Computed values

[DFT-r2SCAN] α-LiSiON: bulk modulus K = 112 GPa
[PET-OMAD-S (machine-learned potential)] Ti2PtAl3 (Cmmm): softest optical mode frequency at q = 0 (negative if unstable) = 104.6 cm^-1
[DFT-r2SCAN] LiNb3O8 (P21/c): largest eigenvalue of κ_lat (r2SCAN, phonon BTE, T = 300 K) = 3.43 W/m·K
[DFT-r2SCAN] monoclinic CuLa2S4 (P2_1/c, #14): calculated energy band gap = 1.81 eV